First-principles data

1. orthorhombic FeSe in Cmme: r2SCAN meta-GGA magnetic moment per formula unit 0.00 μB
2. orthorhombic VZnFrF6 in Imma: r2SCAN+U magnetic moment 0.00 μB/formula unit
3. cubic PbPd2Li in Fm-3m: r2SCAN meta-GGA net magnetic moment 0.00 μB per formula unit
4. rhombohedral Ti3AlZn3LaO12 in R-3: HSE06 hybrid DFT M_tot 0.00 μB per formula unit
5. rhombohedral HfCaN2 in R-3m: HSE06 hybrid DFT total spin moment 0.00 μB/formula unit
6. Sr2HfTiO6 in R32: r2SCAN meta-GGA net magnetic moment 0.00 μB/formula unit
7. hexagonal PbZnCo4 in P-6m2: optB88-vdW (remark: another spin order may be lower) magnetic moment per formula unit 4.70 μB
8. hexagonal HfBaSi3S9 in P-6c2: r2SCAN meta-GGA net moment 0.00 μB/formula unit
9. hexagonal Nb6Na2C3O6 in P6_3/mcm: r2SCAN meta-GGA magnetic moment 0.00 μB per formula unit
10. VAlO3 in R-3: HSE06 hybrid DFT (remark: other calculations of this phase find no net moment) net moment 2.0 μB/formula unit
11. Zr2Gd2O7 pyrochlore: r2SCAN meta-GGA total spin moment per formula unit 0.00 μB
12. orthorhombic Mn4ZnCdO8 in F222: LAK magnetic moment 0.00 μB per formula unit